Computed values

Within r2SCAN with spin–orbit coupling, hole carriers in CuFS<sub>2</sub> [No. 20] (remark: The undoped crystal's own electrons and holes change the coefficient by 10 μV/K or more up to 10²¹ per cm³ at 300 K, up to 10²¹ at 600 K and up to 10²¹ at 900 K, and the second set's often at heavier doping and lower temperature too. Those values, of which some even have their sign reversed, hang on the overlap, and on giving electrons and holes the same relaxation time. r2SCAN can close a real gap. HSE06 gives these bands no gap) is found to have a thermopower at 300 K for a doping level of 1e+18 cm⁻³ of -4 uV/K, a thermopower at 300 K for a doping level of 1e+19 cm⁻³ of -4 uV/K, a thermopower at 300 K for a doping level of 1e+20 cm⁻³ of -4 uV/K and a thermopower at 300 K for a doping level of 1e+21 cm⁻³ of -2 uV/K.

Hole carriers in Mo<sub>2</sub>O<sub>8</sub>ScTl [No. 164] was studied in r2SCAN with spin–orbit coupling, where its thermopower at 300 K for a doping level of 1e+18 cm⁻³ equals 645 uV/K, its thermopower at 300 K for a doping level of 1e+19 cm⁻³ equals 448 uV/K, its thermopower at 300 K for a doping level of 1e+20 cm⁻³ equals 262 uV/K and its thermopower at 300 K for a doping level of 1e+21 cm⁻³ equals 111 uV/K.

Within HSE06 with spin–orbit coupling, electrons in Ag2CdO4 [I41/amd] is found to have a thermopower at 300 K for a doping level of 1e+18 cm⁻³ of -652 uV/K, a thermopower at 300 K for a doping level of 1e+19 cm⁻³ of -454 uV/K, a thermopower at 300 K for a doping level of 1e+20 cm⁻³ of -255 uV/K and a thermopower at 300 K for a doping level of 1e+21 cm⁻³ of -64 uV/K.

Within r2SCAN with spin–orbit coupling, hole carriers in CaHf<sub>2</sub>O<sub>6</sub>Sr [No. 44] is found to have a thermopower at 300 K for a doping level of 1e+18 cm⁻³ of 608 uV/K, a thermopower at 300 K for a doping level of 1e+19 cm⁻³ of 414 uV/K, a thermopower at 300 K for a doping level of 1e+20 cm⁻³ of 253 uV/K and a thermopower at 300 K for a doping level of 1e+21 cm⁻³ of 139 uV/K.